DFT results

crystal	symmetry	functional	states at the Fermi level [per eV per atom]
monoclinic La3Ni	#11	r²SCAN	1.11